Calculated properties

According to HSE06, wadeite-type Rb$_2$TiSi$_3$O$_9$ has a theoretical band gap of 5.10 eV.
According to r²SCAN, ThZnAsN (space group R-3m, No. 166) has a hole mass (in the ab plane) of 0.37 m_e and a hole mass (along c) of 1.9 m_e.
According to GAM, Mg$_2$Sc$_2$Ir$_4$B (space group I4/mmm, No. 139) has a density of states within about 0.2 eV of the Fermi level of 0.314 states/eV per atom.
At the r²SCAN level, Dy$_3$Ir$_3$Ga$_8$ (space group Immm, No. 71) shows a formation energy of -0.75 eV per atom.
According to r²SCAN, PdCuAg (space group C2/m, No. 12) has a formation energy of -0.04 eV per atom.
At the r²SCAN level, Sc6Pd5Ge (space group P2/m) shows a permittivity at 633 nm (ε1) of -4.1 and a permittivity at 633 nm (ε2) of 7.1.
According to r²SCAN, Sc$_5$Mg$_4$Ni (space group P4/mmm, No. 123) has an elastic constant (C11) of 107 GPa, an elastic constant (C12) of 21.4 GPa, an elastic constant (C13) of 49.2 GPa, an elastic constant (C33) of 64.6 GPa, an elastic constant (C44) of 52.1 GPa and an elastic constant (C66) of 20.2 GPa.
According to r²SCAN with HSE06 band edges, a Cd-site vacancy in Cd$_4$OS$_3$ (space group Pmn2$_1$, No. 31) (Wyckoff position 4b at (0.23, 0.68, 0.0), most favourable chemical potential limit for the defect) has a formation energy with Fermi level in mid gap of 3.25 eV.
At the r²SCAN, from the optical spectrum level, LaPt$_2$O$_4$ (space group I4$_1$/a, No. 88) shows a plasma energy of the free electrons of 2.79 eV.
At the r²SCAN level, a Se interstitial in Ni$_5$Si$_3$ (space group P6$_3$/mcm, No. 193) shows a binding energy of one added Se atom of -2.10 eV, a volume that one added Se atom takes up of 19.5 Å³ and a change of the cell's net moment with one Se atom added of 0.00 μB.
According to r²SCAN, IrZnIn$_2$ (space group P6$_3$/mmc, No. 194) has a permittivity at 633 nm (ε1) of 11 and a permittivity at 633 nm (ε2) of 15.
At the r²SCAN+rVV10 level, F-43m BeS(110) on P63mc ZnO(10-10) shows a work of separation of 0.97 J/m², a shortest distance across of 1.53 Å and an interface dipole of 0.54 eV.
At the r²SCAN level, L12 Ni$_3$Ge shows a shear modulus of 99 GPa and a Young's modulus of 258 GPa.
According to PBEsol, ScRhPtSn (space group I-4m2, No. 119) (+3% isotropic strain within the (110) plane) has a density of states within about 0.2 eV of the Fermi level of 0.455 states/eV per atom, a mean Fermi velocity of 2.694 10⁵ m/s, an energy relative to the unstrained cell of 30.62 meV/atom and a mean in-plane stress, positive in tension of 9.535 GPa.
At the r²SCAN+rVV10 level, C$_{16}$H$_{16}$ClMnN$_2$O$_3$ (space group P2$_1$, No. 4) shows a mean Bader basin volume (N) of 12.4 Å³, a mean Bader basin volume (H) of 5.9 Å³, a mean Bader basin volume (Mn) of 8.4 Å³, a mean Bader basin volume (C) of 10.3 Å³, a mean Bader basin volume (O) of 14.9 Å³ and a mean Bader basin volume (Cl) of 35.3 Å³.
At the r²SCAN+rVV10 level, CaNpCl6 (space group C2/m) shows an electron mass (along [101]) of 4.0 m_e and an electron mass (along [10−1]) of 39 m_e.
According to r²SCAN+rVV10 and r²SCAN, Sn2TeS6 (space group P-31m) has an electron Frohlich coupling of 1.21, an electron polaron binding of 39 meV, an electron polaron mass of 0.71 m_e, a hole Frohlich coupling of 1.96, a hole polaron binding of 65 meV and a hole polaron mass of 2.2 m_e.
According to r²SCAN+rVV10, Nb$_3$Si$_2$(111) on top of HoMg(100) has a work of separation of 3.05 J/m², a shortest distance across of 2.77 Å and a contact potential of 1.33 eV.
At the WC level, Co$_2$InGe (space group Fm-3m, No. 225) shows a theoretical band gap of 0.00 eV.
According to r²SCAN, the (110) TiRu$_2$Ni$_3$Al$_4$ surface (space group P4mm, No. 99) (4.2 Å thick) has a surface energy of 2.06 J/m².
According to r²SCAN+rVV10 shifted to the HSE06 gap, RbSb$_2$Se$_4$ (space group P-1, No. 2) has a theoretical onset above band gap of 0.40 eV, an onset of direct absorption at 10 per μm of 2.16 eV, a direct absorption at 589 nm of 8.1 per μm and an efficiency of an ideal solar cell 0.5 μm thick by direct absorption of 17.3 %.
According to PBEsol, Pd5Zn (space group P4/mmm) has a density of states within about 0.4 eV of the Fermi level of 1.184 states/eV per atom.
At the r²SCAN shifted to the HSE06 gap level, BiZrTaO6 (space group P-31c) shows a refractive index at long wavelengths of 2.22, an electronic permittivity of 4.95, a refractive index at 589 nm of 2.30, a birefringence at long wavelengths of 0.071, a birefringence at 589 nm of 0.068 and a Abbe number of 23.
At the r²SCAN level, the (112) surface of Ba5Cu2Cr2O7Te2 (space group I4/mmm) (on: cation) shows an adsorption energy of CO on a metal or metalloid ion of -1.17 eV.